First-principles data

Measurements on CaWO4 (I41/a) find a longitudinal speed of sound of 4.553 km/s (tetragonal, 295 K, Hill average of measured adiabatic single-crystal elastic constants), a transverse speed of sound of 2.472 km/s (tetragonal, 293 K, Hill average of single-crystal elastic constants) and a Debye temperature of 349.5 K (tetragonal, 293 K, from elastic constants, Hill average of single-crystal elastic constants). According to BEEF-vdW, CaWO4 (space group I41/a) has a sound velocity, longitudinal of 4.39 km s⁻¹, a v_T of 2.39 km s⁻¹ and a Debye temperature θ_D of 329 K.

At the DFT-r2SCAN level, cubic CoRuZnSn (space group F-43m) shows a density of states at the Fermi energy including spin-orbit interaction of 0.27 per eV per atom.